Calculated properties

Calculations on ZnCoON (P4/nmm) with r²SCAN and HSE06 yield a highest polar longitudinal optical phonon frequency of 732 cm⁻¹. Calculations on bismuth pentafluoride (I4/m, tetragonal) with r²SCAN and r²SCAN+rVV10 yield a highest polar longitudinal optical phonon frequency of 627 cm⁻¹. With DFT (r2SCAN), we obtain for KZn(BH4)3 (R3) a highest polar longitudinal optical phonon frequency of 2563 cm⁻¹. Calculations on Zn2GaCr3Se8 (R-3m) with r²SCAN and PBEsol+U yield a highest polar longitudinal optical phonon frequency of 296 cm⁻¹.